Computed values

* bcc Mo(110) covered by cubic Ca(110), fit 2: r2SCAN+rVV10 work of interfacial separation 1.93 J/m2, smallest cross-interface atomic separation 2.69 Å, work function difference (Ca minus Mo) -1.73 eV
* orthorhombic TlF3(010) covered by tetragonal Ca4Sb2O(001): r2SCAN+rVV10 work of interfacial separation 3.53 J/m2, smallest cross-interface atomic separation 2.08 Å
* cubic Rb2Se(111) covered by tetragonal Ca3BN3(110): r2SCAN+rVV10 work of interfacial separation 0.361 J/m2, smallest cross-interface atomic separation 2.90 Å, potential step due to the interface dipole 1.65 eV
* X1-La2SiO5(10-1) covered by hexagonal SrP(10-10): r2SCAN+rVV10 work of interfacial separation 1.14 J/m2, smallest cross-interface atomic separation 2.42 Å, potential step due to the interface dipole -0.41 eV
* F-43m GaAs(100) on F-43m BN(100): r2SCAN+rVV10 work of interfacial separation 2.17 J/m2, smallest cross-interface atomic separation 1.89 Å, potential step due to the interface dipole -1.28 eV
* Fm-3m AgCl(100) on P42/nmc Zn3P2(100), fit 2: r2SCAN+rVV10 work of interfacial separation 1.01 J/m2, smallest cross-interface atomic separation 2.34 Å, potential step due to the interface dipole -0.272 eV
* Pn-3m Ag2O(110) on C2/c Nb2O5(001): r2SCAN+rVV10 work of interfacial separation 1.18 J/m2, smallest cross-interface atomic separation 1.93 Å, potential step due to the interface dipole -1.60 eV
* rhombohedral Sb(01-15) covered by tetragonal Sn(100), fit 4: r2SCAN+rVV10 work of interfacial separation 0.518 J/m2, smallest cross-interface atomic separation 3.07 Å, work function difference (Sn minus Sb) -0.0569 eV
* perovskite PrScO3(100) covered by orthorhombic KO(110), fit 2: r2SCAN+rVV10 work of interfacial separation 0.850 J/m2, smallest cross-interface atomic separation 2.19 Å, potential step due to the interface dipole -2.43 eV
* Fd-3m Ge(111) on P213 RuSi(100): r2SCAN+rVV10 work of interfacial separation 2.40 J/m2, smallest cross-interface atomic separation 2.40 Å, potential step due to the interface dipole 0.159 eV
* orthorhombic Na3AgO2(110) covered by cubic NaBr(100): r2SCAN+rVV10 work of interfacial separation 0.455 J/m2, smallest cross-interface atomic separation 2.21 Å, potential step due to the interface dipole 0.950 eV
* Pm-3m KZnF3(100) on F-43m GaSb(100): r2SCAN+rVV10 work of interfacial separation 0.575 J/m2, smallest cross-interface atomic separation 1.97 Å, potential step due to the interface dipole -0.387 eV
* Cu(111) on Mg-ended MgB2(0001) (aluminium diboride structure): r2SCAN+rVV10 work of separation (WoS) 2.88 J/m2, work of adhesion (capped at twice the metal surface energy) 2.88 J/m2, wetting angle θ 56 degrees, equilibrium interfacial distance d0 2.30 Å
* P21/c Ag2SiS3(10-1) on P-3m1 BaMg2P2(0001): r2SCAN+rVV10 work of interfacial separation 0.569 J/m2, smallest cross-interface atomic separation 2.43 Å, potential step due to the interface dipole 0.624 eV
* tetragonal TeO2(110) covered by trigonal SrMg2As2(0001): r2SCAN+rVV10 work of interfacial separation 0.90 J/m2, smallest cross-interface atomic separation 1.93 Å, potential step due to the interface dipole 0.02 eV
* cubic Mg2Sn(111) covered by tetragonal LaOF(101): r2SCAN+rVV10 work of interfacial separation 0.89 J/m2, smallest cross-interface atomic separation 1.97 Å, potential step due to the interface dipole -0.97 eV